Simulation summary

ZrF4 (space group Fddd), with the lattice vectors of PtF4 | HSE06+BSE | E_b (lowest direct exciton): 2.304 eV | optical gap (lowest bright exciton): 6.158 eV | RI at 589 nm (incl. excitons): 1.680 [observed: unstrained ZrF4 (phase not stated): refractive index = 1.59 (monoclinic)]
LiO (space group P42/mnm) | HSE06+BSE | E_b (lowest direct exciton): 3.943 eV | optical gap (lowest bright exciton): 4.886 eV
C6H14Se5 (space group C2), at p = 3 GPa | HSE06+BSE | E_b (lowest direct exciton): 0.869 eV | optical gap (lowest bright exciton): 3.160 eV | RI at 589 nm (incl. excitons): 2.129
CIN (space group R3m), at p = 3 GPa | HSE06+BSE | E_b (lowest direct exciton): 1.159 eV | optical gap (lowest bright exciton): 4.396 eV | RI at 589 nm (incl. excitons): 2.190